DFT results

TASK gives Cd4ZnSe5 in R3m, rhombohedral a computed excess of the least direct gap over the band gap in TASK of 0.00 eV.
r2SCAN+rVV10 with HSE06 band edges gives the cubic Li3Sb(110)/antifluorite K2S(110) heterointerface, fit 3 a valence offset (film less substrate) of 2.82 eV and a conduction offset (film less substrate) of 0.494 eV.
r²SCAN predicts that Sc5Ir4Pd in P4/mmm, tetragonal has an absorption of a small sphere in water (400 to 700 nm) of 23 μm²/μm³ and an absorption of a small sphere in water (700 to 1350 nm) of 3.7 μm²/μm³.
r²SCAN predicts that HfVGe in I4/mmm, tetragonal has a quadrupole coupling size (V) of 1.75 MHz, a highest NQR line (V) of 0.368 MHz, a field gradient Vzz (Ge) of 0.52 ×10²¹ V/m², a field gradient's asymmetry (Ge) of 0.00, a quadrupole coupling size (Ge) of 2.45 MHz and a highest NQR line (Ge) of 0.409 MHz.
r2SCAN shifted to the HSE06 gap + SOC gives tricalcium uranate in R-3, rhombohedral a refractive index at long wavelengths of 1.87, an electronic permittivity of 3.48, a refractive index at 589 nm of 1.90, a birefringence at long wavelengths of 0.016, a birefringence at 589 nm of 0.018 and a Abbe number of 34.
PBEsol+U predicts that Sr5Ti5O13 in P-1, triclinic (remark: without LO-TO splitting) has a highest zone-center phonon of 758 cm⁻¹.
mTASK predicts that CdHgS2 in Pna2_1, orthorhombic (+0.75% (001) biaxial strain) has a hole mass (harmonic mean over directions) of 0.357 m_e.
r²SCAN predicts that Hf2TaWC4 in C2/m has a density of states within about 0.2 eV of the Fermi level of 0.302 states/eV per atom.
HSE06 predicts that Si4GeSn3 in P2, monoclinic (+1.2% uniaxial strain parallel to [001]) (remark: doubtful) has a computed smallest direct gap of 0.249 eV.
r²SCAN gives the complex formed by Si at the Hf position and a N interstitial defect in monoclinic hafnia (remark: the host may rearrange around Si_Hf–N_i(-3)) a transition level above valence band (-1/-3) of 2.79 eV.
PBEsol gives RhAl3 in Pm-3n, cubic a density of states within about 0.2 eV of the Fermi level of 0.170 states/eV per atom, a shear modulus (Hill average) of 94.04 GPa, a Young's modulus (Hill average) of 232.1 GPa, an elastic constant C11 of 294.9 GPa, an elastic constant C12 of 70.67 GPa and an elastic constant C44 of 83.60 GPa.
r2SCAN+U gives LiCo2F6 in P4_2nm, tetragonal an energy above hull of 0.0 meV/atom and a density of 4.07 g/cm³.
PBEsol, with HSE06's band energies predicts that LiCd2InSe4 in Cm has a momentum relaxation time of holes of 21 fs, a hole mobility from full matrix elements, along the best axis of 60 cm²/(V s), a size of the Seebeck coefficient with 10¹⁸ holes per cm³, by that model of 460 μV/K, a holes' density-of-states mass on HSE06's bands of 0.85 mₑ and a weighted hole mobility, the mobility times the density-of-states mass to the power 3/2 of 31 cm²/(V s).
r2SCAN+U+rVV10 gives BaCo2Cl6 in C2/c a formation energy of -1.60 eV per atom.
r2SCAN+rVV10 gives the (10-12) surface of GaSiTe3 in P-31m a surface energy of 0.22 J/m².
r²SCAN predicts that the (0001) surface of Mg9W12(OH)2S24Br16 in P3 (another cut) has a surface energy of 0.02 J/m².